First-principles data

mullite-type PrMn2O5 / Boltzmann equation in r2SCAN+U / κ_C/(κ_P + κ_C) at T = 300 K (r2SCAN+U phonon BTE): 2.00 % / mode-averaged phonon linewidth normalized by frequency at 300 K in r2SCAN with a Hubbard U correction: 0.9 %
Y2SiS in No. 123 / DFT (r2SCAN) / theoretical energy band gap: 0.0 eV
Cu5PdIrTe7 in No. 160 / r2SCAN+rVV10 / crystal density: 8.73 g/cm3 / formation energy with respect to competing phases: 119 meV atom⁻¹ / cohesive energy (E_coh): 3.66 eV atom⁻¹ / density of states at the Fermi level: 0.47 per eV per atom
ZnGaAlSe3Te in P1 / DFT (r2SCAN) / theoretical minimum vertical band gap: 2.180 eV
SrSc2Si3O10 in No. 11 / DFT (r2SCAN) / 3d orbital population per Sc atom (occupied states): 1.1 / occupied Sc 3d band center relative to the valence band maximum: -2.76 eV / 3p orbital population per Si atom (occupied states): 0.9 / occupied Si 3p band center relative to the valence band maximum: -4.12 eV / 2p orbital population per O atom (occupied states): 5.1 / occupied O 2p band center relative to the valence band maximum: -2.42 eV
Mg2Sn9O13 in No. 12 / DFT (r2SCAN) / DOS at E_F with SOC: 0.04 per eV per atom
Nb2NiTe6 in No. 12 / r2SCAN+rVV10 / free-carrier plasma frequency: 1.95 eV / square root of the mean-square Fermi velocity: 3.89 ×10⁵ m/s / bulk resistivity × electron mean free path: 53.2 ×10⁻¹⁶ Ω m² / ω_p,min: 0.74 eV / max. plasma freq.: 2.96 eV / ρλ product along the best axis: 24.9 ×10⁻¹⁶ Ω m²
PuPd2Si2 in No. 139 / DFT (r2SCAN) / mean Bader basin volume V_Bader of Pu: 20.1 Å3 / mean Bader basin volume V_Bader of Pd: 18.1 Å3 / mean Bader basin volume V_Bader of Si: 15.0 Å3
Ta3Nb2Rh in No. 123 / DFT (PBEsol) / product of resistivity and electron mean free path in the ab plane: 7.236 10⁻¹⁶ Ω m² / ρλ product along [001]: 14.38 10⁻¹⁶ Ω m² / ν (Hill average): 0.378 / v_L (polycrystal): 4.633 km s⁻¹ / polycrystalline shear wave velocity: 2.053 km s⁻¹ / Debye temperature (elastic): 268.8 K
Rh5In7 in No. 107, neutral point defect v(Rh) (10-fold site), 36-atom supercell, Rh-rich conditions / hybrid DFT (HSE06) (remark: doubtful: it includes the strain energy of another functional's geometry) / formation enthalpy: 1.2 eV
NaCl-type PrAs, dilute-limit Mn incorporation / r2SCAN+rVV10 (remark: it replaces Pr; 4f moments left out) / solution energy at the solubility limit: 1.69 eV / change in volume on solute incorporation: -11.7 Å³ per solute atom / impurity moment μ_imp: 4.5 μB
BaTbPuO6 in No. 163 / DFT (r2SCAN) / M_tot (excl. 4f): 1 μB per formula unit / magnetisation excluding the 4f contribution: 0.073 T
SrGdAgTe3 in No. 63 / hybrid DFT (HSE06) / theoretical smallest valence-to-conduction band separation at the same k-point: 1.67 eV / theoretical fundamental gap including spin–orbit effects: 1.19 eV
Cd3Hg3S2Se4 in No. 164 / DFT-LDA / electronic density of states near the Fermi level (within about 0.4 eV): 0.361 states/eV per atom
LaIrGe3 in No. 107 / DFT (r2SCAN) / zz component of the La electric-field-gradient tensor in its principal axis system: 1.02 ×10²¹ V/m² / EFG asymmetry parameter η at the La site: 0.00 / La quadrupolar coupling constant C_Q (absolute value): 5.10 MHz / maximum lanthanum nuclear quadrupole resonance (NQR) frequency: 1.09 MHz
HfZr2Pd5 in Pbam / DFT (r2SCAN) / mean Bader basin volume V_Bader of Hf: 13.3 Å3 / mean Bader basin volume V_Bader of Zr: 13.6 Å3 / mean Bader basin volume V_Bader of Pd: 19.8 Å3